- cubic Rb<sub>2</sub>KIrO<sub>6</sub> in Fm-3m, No. 225: SevenNet-0 (machine-learned potential) cell volume per atom 18.3 Å3/atom
- Bi8NiIn3Nb4O28 in P1: DFT (r2SCAN) density 7.66 g/cm3, energy relative to the most stable decomposition products 26 meV atom⁻¹, cohesive energy (E<sub>coh</sub>) 4.98 eV per atom
- Cs2HgI in Cmcm: r2SCAN+rVV10 Im ε<sub>inter</sub> at ħω = 3 eV 0.60, Im ε<sub>inter</sub> at ħω = 5 eV 1.7
- orthorhombic LaY<sub>2</sub>Bi<sub>3</sub> in Immm, No. 71: r2SCAN+rVV10 number of 6p electrons per bismuth atom in filled states 3.8, Bi 6p-band center vs. E<sub>F</sub> (occupied states) -2.10 eV
- hexagonal ScSH in P-6m2, No. 187, (11-20) surface plane, 8.7 Å thick: hybrid DFT (HSE06) surface formation energy 1.21 J/m^2
- bixbyite Y<sub>2</sub>O<sub>3</sub>, V<sub>O</sub>-mediated N<sub>O</sub> diffusion, singly positive: DFT (r2SCAN) migration energy (E<sub>m</sub>) for three-dimensional transport 1.46 eV, energy of the highest saddle point for an impurity jump 1.22 eV
- wolframite-type GaTaO<sub>4</sub>, Ga on the Ta site: r2SCAN with HSE06 band edges (remark: further charges may be stable) transition level ε(3+/2+) measured from the VBM 1.09 eV, transition level ε(3+/2+) measured down from the CBM 4.05 eV, transition level ε(-/2-) measured from the VBM 1.78 eV, transition level ε(-/2-) measured down from the CBM 3.36 eV
- tetragonal ScPt<sub>9</sub>Al<sub>2</sub> in P4/mmm, No. 123: DFT (r2SCAN) Im ε<sub>inter</sub> at ħω = 0.5 eV 25, Im ε<sub>inter</sub> at ħω = 0.75 eV 47, Im ε<sub>inter</sub> at ħω = 1 eV 34, Im ε<sub>inter</sub> at ħω = 1.25 eV 27, Im ε<sub>inter</sub> at ħω = 1.5 eV 23, Im ε<sub>inter</sub> at ħω = 2 eV 32
- orthorhombic Ag<sub>5</sub>BiS<sub>4</sub> in Immm, No. 71: hybrid DFT (HSE06) calculated band gap 0.96 eV
- monoclinic Nb<sub>2</sub>RuIr<sub>3</sub> in P2/m, No. 10: hybrid DFT (HSE06) calculated band gap 0.00 eV
- monoclinic Y<sub>3</sub>Ru<sub>2</sub>Ga<sub>4</sub> in C2/m, No. 12: DFT (r2SCAN) elastic constant C<sub>46</sub> 29.9 GPa
- orthorhombic La<sub>2</sub>CoO<sub>4</sub>: r2SCAN+U and HSE06 static relative permittivity 36.9
- orthorhombic Ti<sub>2</sub>Cr<sub>2</sub>CuTe<sub>8</sub> in Imm2, No. 44: DFT (PBEsol) enthalpy of formation -0.38 eV per atom
- monoclinic MgPd<sub>3</sub>Pt<sub>2</sub> in P2<sub>1</sub>/m, No. 11: DFT (r2SCAN) Drude plasma frequency 4.90 eV, square root of the mean-square Fermi velocity 3.98 ×10⁵ m/s, ρλ 9.37 ×10⁻¹⁶ Ω m², ħω_p,min 3.54 eV, highest plasma frequency ω<sub>p</sub> in any direction 6.28 eV, resistivity × MFP along the best axis 6.15 ×10⁻¹⁶ Ω m²
- Mg3HgSe4 in Pm-3m: PET-OMat-S (machine-learned potential) cell volume per atom 22.0 Å3/atom
- cubic TiW<sub>2</sub>Al in Fm-3m, No. 225: DFT (r2SCAN) cell volume per atom 15.5 Å3/atom